First-principles data

the Boltzmann equation for a metal (r2SCAN, scaled by Ziman's formula, with PBEsol's spin-orbit correction) gives ReZrSi (P-62m, no. 189) a phonon-limited resistivity at 77 K from the Ziman formula (r2SCAN, including any spin-orbit correction) of 6.61 uOhm cm.